Calculated properties

| Formula | Space group | Method | DOS within ~0.2 eV of EF [states/eV per atom] | avg. Fermi velocity vF [10⁵ m/s] | G_VRH [GPa] | VRH Young's modulus [GPa] | Elastic tensor component C11 [GPa] | Elastic tensor component C12 [GPa] |
|---|---|---|---|---|---|---|---|---|
| TiZn₂Ga intermetallic | P4/mmm, No. 123 | DFT-HSE06 | 0.295 | 6.580 | 75.23 | 184.2 | 199.6 | 78.11 |